DFT results

| Compound | Symmetry | Method | Atomisation energy per atom including spin-orbit effects [eV/atom] |
|---|---|---|---|
| TaLiO3 | #198 | DFT-r2SCAN | 6.42 |
| OsRb3H7 | #136 | DFT-r2SCAN | 2.73 |
| RhTaB | #63 | DFT-r2SCAN | 6.99 |
| C8H16Cl2N2OPtS | P-1 | r²SCAN+rVV10 | 4.19 |
| OsY3O7 | #20 | DFT-r2SCAN | 6.69 |
| WNa2O4 | #227 | DFT-r2SCAN | 5.35 |
| RuXeF7 | #14 | r²SCAN+rVV10 | 2.96 |
| OsLa2LiO6 | #14 | DFT-r2SCAN | 6.13 |